Computed values

Cs2TaNbO6 (space group Amm2) was studied in r²SCAN, where its directionally averaged hole effective mass (harmonic mean) equals 1.862 m_0.

Co2Pt2PdNi (space group P4mm) (biaxial ε∥ = +1.5%, (001) plane) was studied in PBEsol+DMFT, where its largest screened d-shell local moment in the paramagnetic phase equals 1.654 μB, its maximum instantaneous local moment of a d shell equals 1.916 μB and its quasiparticle mass enhancement equals 3.635.

Within r²SCAN, AgVAsO6 (space group C2/c) (temp. 600 K) is found to have a lattice thermal conductivity (kL) of 3.1 W/mK, a monoisotopic lattice thermal conductivity of 3.1 W/mK, a lattice thermal conductivity including grain-boundary scattering (100 nm grains) of 2.6 W/mK, a phonon thermal diffusivity of 0.93 mm²/s, a CV/V of 3.38 MJ/(m³ K) and a heat-capacity-weighted mean anharmonic linewidth relative to frequency (%) of 5.9.

CaYPt2Cd (space group C2) was studied in r2SCAN+SOC (remark: doubtful: it includes the strain energy of another functional's geometry), where its enthalpy of mixing ΔH_mix from the Immm end members Ca2Pt2Cd and Y2Pt2Cd equals -0.543 meV/atom.

Within anisotropic Eliashberg theory in r2SCAN, AlZr3N2 (space group P63/mmc) is found to have an anisotropic Migdal–Eliashberg critical temperature Tc calculated with r²SCAN of 1.4 K.

NaHg6F12 (space group R-3) was studied in r²SCAN, where its CIELAB lightness L* equals 17, its colour parameter a* equals -3, its yellowness (b*) equals -15 and its C*ab equals 15.

TiMnAu6 (space group C2/m) was studied in GGA-PBEsol, where its E_form equals -0.19 eV per atom.

Within r2SCAN+rVV10 and r2SCAN, TeSe2 (space group C2) (remark: signs depend on the cell's orientation) is found to have a piezoelectric polarisation per unit strain, e34 of -0.22 C m⁻² and a piezoelectric polarisation per unit strain, e36 of 0.19 C m⁻².

Within GGA-PBEsol, Hf2TiMoN2 (space group Amm2) is found to have a mean atomic volume of 13.5 Å3/atom.

BeHgMg2Se4 (space group R3m) (keeping the BeHgMg2S4 lattice) was studied in sX-LDA, where its calculated lowest direct bandgap equals 1.875 eV.

Within r²SCAN, amorphous CaAlGa alloy (atomic ratio Ca:Al:Ga = 60:20:20) (remark: a learned potential made the glass; not converged) is found to have a Seebeck coefficient (300 K) of 1.4 uV/K.

Within GGA-PBEsol, VWFe (space group P4/nmm) is found to have a near-Fermi-level density of states (DOS, window half-width ≈ 0.2 eV) of 0.569 states/eV per atom, a spin polarization P close to the Fermi level of 3.98 %, a maximum atom-resolved spin moment of 1.986 μB, a magnetocrystalline anisotropy K per atom (K > 0 for an easy axis) of -0.138 meV/atom, a uniaxial magnetocrystalline anisotropy constant Ku (positive for easy axis) of -1.681 MJ/m³ and an atomic orbital magnetic moment (most magnetic element) of 0.051 μB.

Within r2SCAN with HSE06 band edges, V_Ga in strontium gallate (space group P21/c) (4e site (0.3, 0.59, 0.89)) is found to have a ZPL energy for hole capture by the -2 charge state of 2.84 eV and a classical barrier ΔEb for non-radiative hole capture in the -2 charge state of 0.09 eV.

hexagonal Rb3Bi was studied in r2SCAN+rVV10, where its mean atomic volume equals 50.2 Å3/atom.

CaZnF5 (space group C2/c) was studied in r²SCAN, where its Vzz(Ca) equals -0.61 ×10²¹ V/m², its quadrupole asymmetry parameter for calcium equals 0.84, its modulus of the calcium nuclear quadrupole coupling e²Qq/h equals 0.603 MHz, its maximum calcium nuclear quadrupole resonance (NQR) frequency equals 0.119 MHz, its Vzz(Zn) equals 5.32 ×10²¹ V/m² and its quadrupole asymmetry parameter for zinc equals 0.64.

Within r²SCAN, Mo3P (space group I-42m) is found to have an imaginary part of the interband dielectric function at 0.5 eV of 122, an imaginary part of the interband dielectric function at 0.75 eV of 71, an imaginary part of the interband dielectric function at 1 eV of 60, an imaginary part of the interband dielectric function at 1.25 eV of 56, an imaginary part of the interband dielectric function at 1.5 eV of 48 and an imaginary part of the interband dielectric function at 2 eV of 33.

Within r²SCAN, Nd3NiAlS7 (space group P63) (remark: 4f levels left out) is found to have an E above hull of 0.0 meV/atom, a density of 4.71 g/cm³ and a net magnetisation without the 4f contribution of 0.00 μB per formula unit.

a VIr3(110)/La2Hf2O7(110) stack was studied in r2SCAN+rVV10 (remark: this method failed a lab check: work of separation), where its ideal work of separation equals 1.59 J m-2.

Within r²SCAN, La2IrPd3In2 (space group P3m1) is found to have a ρ × λ (worst axis) of 32.4 ×10⁻¹⁶ Ω m².

Mg2Co5SnB2 (space group P4/mbm) was studied in r²SCAN, where its mean Bader effective charge QB of Mg equals 1.62 e, its mean Bader effective charge QB of Co equals -0.45 e, its mean Bader effective charge QB of Sn equals 0.02 e and its mean Bader effective charge QB of B equals -0.52 e.

Within r²SCAN, Ti3Nb3Sb2 (space group R32) is found to have a CIELAB lightness L* of 80, a colour parameter a* of 0.00, a yellowness (b*) of 3 and a C*ab of 3.

Sr4MgRe2O12 (space group R-3m) was studied in r²SCAN (remark: has imaginary modes), where its phonon ω_min (imaginary modes negative) equals -95 1/cm and its high-frequency edge of the phonon DOS equals 870 1/cm.

L12 Pd3Pt was studied in r²SCAN, where its size of the spin moment per palladium atom with spin-orbit interaction included equals 0.25 μB, its size of the spin moment per platinum atom with spin-orbit interaction included equals 0.27 μB and its net spin moment μS from a spin-orbit calculation equals 0.98 μB per formula unit.

iron(III) tantalate (space group P2/c) was studied in r²SCAN, where its mean atomic volume equals 10.9 Å3/atom.

RbPuF5 (space group C2/c) was studied in r²SCAN, where its effective mass of electrons along the crystallographic c axis equals 5.6 m_0.

mercury selenide (space group Pm) was studied in r2SCAN+rVV10, where its E_form equals -0.17 eV per atom. Experiment gives HgSe (sphalerite, F-43m) a formation enthalpy of -58.6 kJ/mol.

Within HSE06 with spin–orbit coupling, the Zn0.125Cd0.875Te–MgSe0.125Te0.875 heterointerface, strained to Zn0.25Cd0.75Te (001) is found to have a conduction-band edge of MgSe0.125Te0.875 above that of Zn0.125Cd0.875Te of 0.797 eV, a valence-band edge of Zn0.125Cd0.875Te above that of MgSe0.125Te0.875 of 0.753 eV, a calculated band gap Eg of Zn0.125Cd0.875Te of 1.30 eV and a calculated band gap Eg of MgSe0.125Te0.875 of 2.85 eV.

Cs2PdHgCl6 (100) (space group I4/mmm) (slab thickness = 11.1 Å) was studied in optB88-vdW, where its surface ionization energy equals 6.02 eV.

CaBi6V4O20 (space group P-1) was studied in r2SCAN shifted to the HSE06 gap, where its refractive index in the long-wavelength limit equals 2.22, its high-frequency dielectric constant equals 4.92, its optical constant n at 589 nm equals 2.30, its Δn(λ → ∞) equals 0.066, its Δn(589 nm) equals 0.080 and its Abbe number equals 21.

ZrCu9 (space group C2/m) was studied in r²SCAN, where its per-atom electron population of the occupied Zr(4d) states equals 3.4, its zirconium 4d band centre (filled states only, Fermi level at zero) equals -2.71 eV, its per-atom electron population of the occupied Cu(3d) states equals 9.8 and its copper 3d band centre (filled states only, Fermi level at zero) equals -3.13 eV.

Within r²SCAN, MnPt6Au (space group P4/mmm) is found to have a plasma energy ħω_p of 4.47 eV, a Fermi-surface rms average of vF of 3.76 ×10⁵ m/s, a figure of merit ρ0λ of 10.4 ×10⁻¹⁶ Ω m², a smallest principal plasma frequency of 4.11 eV, a Drude plasma energy (maximum over directions) of 4.64 eV and a best-axis ρλ of 9.81 ×10⁻¹⁶ Ω m².

Neutral V_As in Zr3Ni4Sb2As2 (space group Fmm2) (33-atom supercell, referenced to the pure elements) was studied in MACE-MPA-0 (machine-learned potential), where its defect formation enthalpy ΔHf equals 4.19 eV.